tetragonal Zn2GeSiP4 in I-4, valence-band holes
functional: HSE06 + spin-orbit coupling
300 K Seebeck coefficient when doped to 1e+18 carriers per cubic centimeter: 504 μV K⁻¹
300 K Seebeck coefficient when doped to 1e+19 carriers per cubic centimeter: 314 μV K⁻¹
300 K Seebeck coefficient when doped to 1e+20 carriers per cubic centimeter: 153 μV K⁻¹
300 K Seebeck coefficient when doped to 1e+21 carriers per cubic centimeter: 46 μV K⁻¹

orthorhombic HfZrGe2 in Pmc21
functional: r2SCAN
absorption cross section per unit volume of a small sphere in water from 400 to 700 nm: 14 μm²/μm³
absorption cross section per unit volume of a small sphere in water from 700 to 1350 nm: 5.1 μm²/μm³

triclinic C22H12N2O2S in P-1
functional: r2SCAN+rVV10
electron density-of-states effective mass: 6.3 m_0
effective density of states for electrons at T = 300 K: 4e+20 per cm³
energy offset of the second conduction band from the first: 0.15 eV
hole effective mass: 11 m_0
hole density-of-states effective mass: 8.5 m_0
effective density of states for holes at T = 300 K: 6.3e+20 per cm³

cubic Rb2LiGaF6 in Fm-3m
functional: PBEsol
remark: without LO-TO splitting
ω_max(Γ): 494 1/cm

double perovskite LiLa2NbO6
functional: HSE06, of the electrons alone, at long wavelengths
birefringence Δn: 0.045
refraction index: 2.067

Fd-3m C(100)/P4/nmm LaSF(101) junction, fit 2
functional: r2SCAN+rVV10
shortest interfacial contact distance: 1.77 Å

monoclinic MnSbSe4 in P2/m, T = 300 K
functional: r2SCAN+rVV10
remark: metallic, and in good metals electrons carry most of the heat; the lattice part leaves out scattering by electrons, so may be too high
κL ∥ a (within one 100 nm grain): 0.65 W/(m·K)
phonon thermal conductivity in the b direction inside one 100 nm grain: 6.8 W/(m·K)
grain-interior phonon thermal conductivity parallel to c at 100 nm grain size: 5.5 W/(m·K)

hexagonal BaNi5Ga3 (0001) in P63/mmc, non-spin-polarized
functional: r2SCAN
work function φ: 1.79 eV